Calculated properties

Compound & Space group & Theory & Volume of the unit cell [Å³] & Number of formula units Z \\
\hline
Sc2S3 & Fddd & HSE06 & 1706 & 16 \\